First-principles data

r²SCAN+rVV10 run on C16H15N3S2 (P-1) finished: n(S 3p) per atom summed over filled states = 4.1, occupied S 3p band center relative to the valence band maximum = -2.16 eV
DFT-HSE06 run on rock-salt MgS (Fm-3m), (210) surface, ending in MgS over MgS, from the bulk band edges finished: E_vac − E_CBM = 2.3 eV
r²SCAN+U run on YZn3Mn4O12 (Im-3) finished: Mn quadrupolar asymmetry parameter η_Q = 0.00, magnitude of e²qQ/h at the Mn site = 8.13 MHz, highest-frequency Mn NQR line = 2.44 MHz, V_zz(O) = 7.61 ×10²¹ V/m², O quadrupolar asymmetry parameter η_Q = 0.76, magnitude of e²qQ/h at the O site = 4.71 MHz
DFT-r2SCAN run on V12MoSi3 (Pmmm) finished: n(V 3d) per atom summed over filled states = 4.0, vanadium 3d band centre (filled states only, Fermi level at zero) = -1.60 eV, n(Mo 4d) per atom summed over filled states = 5.5, molybdenum 4d band centre (filled states only, Fermi level at zero) = -2.41 eV, n(Si 3p) per atom summed over filled states = 3.2, silicon 3p band centre (filled states only, Fermi level at zero) = -3.61 eV
DFT-r2SCAN run on V8GaC4 (C2/m) finished: ε_2 at 3 eV excluding the intraband (Drude) term = 18, ε_2 at 5 eV excluding the intraband (Drude) term = 11
DFT-r2SCAN run on Al25Si12.5O62.5 glass, holes trapped by the film itself, mean over sites (remark: the same calculation in HSE06 failed its lab check; a learned potential made the glass) finished: (+2/+1) thermodynamic transition level above the valence band edge = -0.92 eV, (+1/0) thermodynamic transition level above the valence band edge = -0.17 eV, (+2/0) thermodynamic transition level above the valence band edge = -0.54 eV
WC run on HfZrMoSi2 (Cmmm) finished: mean density of states in a window of roughly ±0.4 eV centred on E_F = 0.392 states/eV per atom
PET-OMat-S (machine-learned potential) run on Fe3Pt2Ni (P4/mmm) finished: enthalpy of formation = -0.2 eV/atom
HSE06+D3 run on rocksalt HgPo finished: ρ_calc = 11.96 g/cm³; vs lab value: density = 11.1 g/cm³ (halite type)
r²SCAN+rVV10 run on monoclinic As2Te3(100) with a L12 ThRh3(100) overlayer finished: minimum atom–atom distance between film and substrate = 2.32 angstrom, interface dipole = 0.38 eV
DFT-r2SCAN run on La4RuPd2 (C2/m) finished: wavelength of the dip in R(λ) = 430 nm, reflectance R(λ_dip) = 48 %
r²SCAN+rVV10 shifted to the HSE06 gap run on BaTeF (C2/m) finished: n_b(589 nm) = 2.18, refractive index n for 589 nm light polarised at 27° to the c axis = 2.21, index of refraction at 589 nm along a principal axis tilted 40° from a = 2.53
DFT-r2SCAN run on Sc2Ru3Si (P63/mmc) finished: free-carrier plasma energy without interband screening = 3.15 eV, lowest bulk plasmon energy = 18.37 eV, α_s (opaque sample) = 37 %, luminous transmittance of a 10 nm thick film = 16 %, hyperbolic window width = 0.00 eV, average interband ε₂ between 800 and 2500 nm = 55
DFT-r2SCAN run on CaPd2Sb (R-3m) finished: mean density of states in a window of roughly ±0.2 eV centred on E_F = 0.428 states/eV per atom, average Fermi velocity = 6.377 10⁵ m/s, Drude plasma energy ħω_p averaged over directions = 5.184 eV, intraband plasma energy for polarisation parallel to the basal plane = 6.039 eV, (ρλ)_avg over directions = 14.19 10⁻¹⁶ Ω m², basal-plane ρλ = 11.12 10⁻¹⁶ Ω m²
r²SCAN+rVV10 run on AuV2Te6 (C2/m) finished: largest spin magnetic moment in an atom-centered sphere = 1.87 μ_B
DFT-HSE06 run on quartz (SiO2) (P3221), C substitutional on O complexed with an O vacancy (C_O–V_O) (remark: the host may rearrange around C_O–v_O(+4); C_O–v_O(+4) may not be converged) finished: metastable (+4/+3) thermodynamic transition level above the valence band edge = 0.55 eV, metastable (+4/+3) thermodynamic transition level below the conduction band edge = 7.23 eV
r²SCAN+rVV10 run on cubic Si(111) with a trigonal Ag2BaS2(0001) overlayer finished: minimum atom–atom distance between film and substrate = 2.25 angstrom
DFT-r2SCAN run on Mn5Ga (C2/m) finished: largest atomic magnetic moment = 3.77 μ_B, magnetisation μ_0M = 0.00 T, abs((N_↑ − N_↓)/(N_↑ + N_↓)) at E_F = 0.00 %, energy change from FM to the most stable non-FM ordering = -168 meV per magnetic atom
DFT-r2SCAN run on Tl3AsSe3 (R3m) finished: enthalpy of formation = -0.4 eV/atom
DFT-r2SCAN run on LaYAlSi (Amm2) finished: mean atomic volume = 26 Å³/atom
DFT-HSE06 run on GaAl2As2Sb (P3m1) (remark: without LO-TO splitting) finished: top zone-centre optical mode = 374 cm-1
DFT-r2SCAN run on HfZr2N (Cmc21) finished: modulus of rigidity = 78 GPa, tensile modulus = 198 GPa
DFT-HSE06 run on Cs3NaNp2O9 (P-3m1) finished: calculated band gap E_g = 2.8 eV
DFT-PBEsol run on CeMnFeGe2 (I-4m2) finished: enthalpy of formation = -0.5 eV/atom